Calculated properties

r2SCAN run on Bi2MnS4 (space group C2/m, #12) finished: elastic stiffness constant C11 = 67.9 GPa, elastic stiffness constant C12 = 26.0 GPa, elastic stiffness constant C13 = 19.4 GPa, elastic stiffness constant C22 = 93.3 GPa, elastic stiffness constant C23 = 17.3 GPa, elastic stiffness constant C33 = 39.3 GPa
r2SCAN+U+rVV10 run on CaCr2F12 (space group P-1, #2) finished: elastic stiffness constant C24 = 0.3 GPa, elastic stiffness constant C25 = 2.8 GPa, elastic stiffness constant C26 = 3.1 GPa, elastic stiffness constant C34 = 2.4 GPa, elastic stiffness constant C35 = -3.0 GPa, elastic stiffness constant C36 = 5.0 GPa